Calculated properties

When Zr₂Pt₂GaSb (space group I-42d) is calculated with r²SCAN, the cell volume V (Z = 4) is 497.5 Å³. We ran rev-vdW-DF2 on SnSSe (space group Pmn2₁) and found that its cell volume V (Z = 4) is 302.9 Å³ and its volume per atom is 25.24 Å³. When BaCaMg (space group I4mm) is calculated with LDA, the cell volume V (Z = 2) is 225.2 Å³. We ran r2SCANh on VSbO5 (space group C2/c) and found that its cell volume V is 399.3 Å³ and its number of formula units Z is 4.